With HLE17, we obtain for Ni5Ir [P4/mmm, #123] a magnetic moment of 3.77 μB per formula unit.